Calculations on rhombohedral F12Hf3ORb2 (No. 166) with r²SCAN yield a quadrupole coupling size (O) of 0.188 MHz and a highest NQR line (O) of 0.056 MHz.
Calculations on Ca3CoScO6 (R-3c) with r2SCAN+U yield a rms displacement at 298 K (O, c) of 0.068 Å and a rms displacement at 298 K (O, perpendicular to c) of 0.078 Å.
Calculations on tetragonal Co3TaTi2 (No. 123) with r²SCAN yield a nearest neighbours (Ti–Co) of 2.59 Å and a nearest neighbours (Ta–Co) of 2.65 Å.
Calculations on NiTeSe2 (R-3m) with r²SCAN yield a mean Bader basin volume (Ni) of 10.8 Å³, a mean Bader basin volume (Te) of 32.1 Å³ and a mean Bader basin volume (Se) of 23.8 Å³.
Calculations on rhombohedral FeO13Pb4Sb3 (No. 160) with r2SCAN+U yield an electrons per atom (filled shells, Pb 6s) of 1.8, a band centre from the valence band top (filled shells, Pb 6s) of -5.50 eV, an electrons per atom (filled shells, Pb 6p) of 1.0, a band centre from the valence band top (filled shells, Pb 6p) of -3.11 eV, an electrons per atom (filled shells, Fe 3d) of 5.6 and a band centre from the valence band top (filled shells, Fe 3d) of -5.58 eV.
Calculations on tetragonal F7Rb3Ti (No. 127) with r²SCAN (remark: without LO-TO splitting) yield a top optical phonon of 625 cm⁻¹.
Calculations on tetragonal CrInMn2N (No. 123) with r²SCAN yield a quadrupole coupling size (Mn) of 42.5 MHz, a highest NQR line (Mn) of 12.4 MHz, a field gradient Vzz (In) of 5.94 ×10²¹ V/m², a field gradient's asymmetry (In) of 0.00, a quadrupole coupling size (In) of 111 MHz and a highest NQR line (In) of 18.5 MHz.
With r2SCAN+rVV10, we obtain for tetragonal Cs2RbTaTe4 (No. 121) a field gradient Vzz (Te) of 3.28 ×10²¹ V/m² and a field gradient's asymmetry (Te) of 0.19.
With r²SCAN, we obtain for SrBiO2F (P21/m) an electrons per atom (filled shells, Bi 6s) of 1.6, a band centre from the valence band top (filled shells, Bi 6s) of -8.29 eV, an electrons per atom (filled shells, Bi 6p) of 1.5, a band centre from the valence band top (filled shells, Bi 6p) of -3.05 eV, an electrons per atom (filled shells, O 2p) of 5.1 and a band centre from the valence band top (filled shells, O 2p) of -1.92 eV.
Calculations on orthorhombic AuNiRhSc (No. 47) with r²SCAN yield an interband ε2 (0.5 eV) of 25, an interband ε2 (0.75 eV) of 25, an interband ε2 (1 eV) of 21, an interband ε2 (1.25 eV) of 19, an interband ε2 (1.5 eV) of 25 and an interband ε2 (2 eV) of 38.
Calculations on jadarite (B3HLiNaO8Si) with r2SCAN+rVV10 yield an energy of formation of -2.5 eV per atom.
Calculations on T2-Al2C2Mg (No. 164) with r²SCAN yield a mean Bader basin volume (Mg) of 5.3 Å³, a mean Bader basin volume (Al) of 4.2 Å³ and a mean Bader basin volume (C) of 21.6 Å³.
With r²SCAN, we obtain for tetragonal N2OSr3Zn (No. 123) a highest phonon frequency of 747 cm-1, a highest longitudinal phonon frequency at gamma of 744 cm-1, a mean phonon frequency of 239 cm-1, a Debye temperature of the mean phonon frequency of 459 K, a widest phonon gap of 141 cm-1 and a zero point energy of 44.5 meV/atom.
Calculations on F as an interstitial at the interface of Si0.5Ge0.5 on Si(001) (0.84×10¹⁴ per cm²) with r²SCAN (remark: the alloy is an ordered stand-in) yield a segregation energy (from the interior of Si) of 0.00 eV and a segregation energy (from the interior of Si0.5Ge0.5) of 0.07 eV.
Calculations on Mn replacing Li in tetragonal BLiO2 with r2SCAN with HSE06 band edges (remark: further charges may be stable) yield a unpaired electrons (charge +3) of 3, a unpaired electrons (charge +2) of 4, a unpaired electrons (charge +1) of 5, a unpaired electrons (charge 0) of 4, a unpaired electrons (charge -2) of 4 and a unpaired electrons (charge -3) of 3.
With r²SCAN, we obtain for monoclinic CaGaPtSn (No. 12) a states at the Fermi level of 0.29 per eV per atom.